Simulation summary

ordered ZrGe0.5Si0.5O4 (I-4, No. 82) was studied in MACE-MPA-0 (machine-learned potential), where its unit cell volume equals 253.8 Å³, its number of atoms in the cell equals 24 and its volume per atom equals 10.58 Å³.
Be3MgSeTe3 (R3m) was studied in GFN1-xTB (tight binding), where its unit cell volume (hexagonal axes, Z = 3) equals 522.9 Å³.